Simulation summary

| Formula | Symmetry | Method | Remark | Total spin moment per formula unit [μB] |
|---|---|---|---|---|
| InVO$_3$ | No. 161 | PBEsol | - | 1.97 |
| IrCo2NiAl4 | Pmm2 | PBEsol | - | 0.31 |
| Mg$_2$ZnO$_3$ | No. 164 | vdW-DF3-opt2 | - | 0.00 |
| CrRuBa3O7 | I4mm, tetragonal | PBE+U | - | 0.00 |
| Ge$_2$SeS | No. 2 | r²SCAN+rVV10 | - | 0.00 |
| LaZnGeO | No. 129 | r2SCAN | - | 0.00 |
| In$_3$SbTe$_2$ | No. 164 | r²SCAN+rVV10 | - | 0.00 |
| FeBr2 | P-3m1 | revPBE+D3 | D3 may have made this false; in its own antiferromagnetic order | 0.00 |
| TaRu$_3$N$_4$ | No. 164 | PBE | doubtful | 0.41 |
| TiCo | No. 221 | vdW-DF | doubtful | 0.76 |
| HgCd2S3 | Cc | HSEsol | - | 0.00 |
| NaScBr$_4$ | No. 13 | r2SCAN | - | 0.00 |
| HgThMoSe6 | Pc | r²SCAN+rVV10 | - | 0.00 |
| Zn$_3$TeSe$_2$ | No. 44 | r2SCAN | - | 0.00 |
| YIrTe4 | Pnma | r²SCAN+rVV10 | - | 0.00 |
| CaBe$_2$Ge$_2$ | No. 139 | r²SCAN+rVV10 | - | 0.00 |
| Ta5B6 | Cmmm | PBEsol | - | 0.00 |
| CuIn$_2$SbF$_{14}$ | No. 2 | HSE06+D3 | - | 0.00 |
| MnAl | No. 221 | r2SCAN | another spin order may be lower | 3.31 |
| LiH2(BH4) | I41md | HSE06 | - | 0.00 |
| RbYO$_2$ | No. 166 | HSE06 | - | 0.00 |
| TlFeTe2 | P21/c | HSE06 | - | 0.00 |
| ThBiSb | No. 62 | r2SCAN | - | 0.00 |
| Ca2Cr2O5 | P4/mmm | PBEsol | not the ground state | 5.82 |
| MgTiO$_3$ | No. 12 | r²SCAN+U | - | 0.00 |
| InTaF$_8$ | No. 83 | r²SCAN+rVV10 | - | 0.00 |
| Mn3Pt | Pm-3m | HSE06 | - | 11.76 |
| YOF | No. 93 | r2SCAN | - | 0.00 |
| LiNb$_4$O$_8$ | No. 2 | r2SCAN | the magnetic order is undecided | 0.87 |
| FePd$_2$ZnAs | No. 129 | r2SCAN | - | 0.00 |
| MnTcBr$_6$ | No. 148 | r²SCAN+U+rVV10 | - | 2.0 |
| Mn$_2$VPO$_7$ | No. 8 | PBEsol | - | 10.00 |